Simulation summary

| formula | symmetry | method | result |
|---|---|---|---|
| hcp In | - | PET-MAD-S 1.6 (machine-learned potential) | volume of the conventional unit cell 52.26 Å³; number of atoms in the cell 2; volume per atom 26.13 Å³ |
| Co6Al5Ga3 | No. 6 | r²SCAN | cell volume 177.2 Å³; number of formula units Z 1 |